Calculated properties

crystal & space group & case & theory & result \\
\hline
Nb2PZr & Cmcm & - & r²SCAN & bare intraband plasma frequency ħω_p 3.76 eV; lowest unscreened intraband plasma energy over electric-field directions 3.49 eV; first (lowest) plasmon energy 19.45 eV; fraction of incident sunlight absorbed by an opaque specimen 44 %; visible transmittance T_vis at a film thickness of 10 nm 20 %; width of the hyperbolic frequency range 0.00 eV \\
H6LiNa2Rh & P-3m1 & - & r²SCAN & average QTAIM atomic volume of Na 10.2 Å3; average QTAIM atomic volume of Li 3.6 Å3; average QTAIM atomic volume of Rh 18.3 Å3; average QTAIM atomic volume of H 12.0 Å3 \\
AlGa2O6V & C2/c & - & r²SCAN+U & magnetization M 0.00 μ_B/atom \\
MoN5Sc3 & P-1 & - & r²SCAN & density ρ 4.50 g/cm3; formation energy with respect to competing phases 77 meV/atom; E_coh 6.16 eV per atom \\
Al12Fe4Mg5Si6Y5 & P4/mmm & - & r²SCAN & main component Vzz of the EFG tensor at Fe -3.63 ×10²¹ V/m²; EFG asymmetry (Fe) 0.74 \\
O24P6Ta3Te & R3 & - & r²SCAN & m* of holes parallel to the (001) plane 14 m_0; c-axis hole effective mass 7.3 m_0 \\
BLaN2 & P-1 & (010)-oriented surface, N-terminated, with B beneath, from the bulk band edges & HSE & surface EA 2.32 eV \\
AgInS4Zn2 & I-42m & - & r²SCAN shifted to the HSE06 gap & refractive index in the long-wavelength limit 2.38; ε∞ 5.67; refractive index n (λ = 589 nm) 2.58; optical birefringence (λ → ∞) 0.019; double refraction for 589 nm light 0.012; optical absorption edge at 1 μm⁻¹ (direct transitions only) 2.22 eV \\